Compound; Symmetry; Functional; Result
SnGe4; R3m; GGA-PBEsol; "volume of the conventional unit cell (hexagonal axes, 30 atoms) 755.0 Å³; volume per atom 25.17 Å³"
Cd3HgZn2S6; Cm, monoclinic; Stillinger-Weber (force field); volume of the conventional unit cell (24 atoms) 554.3 Å³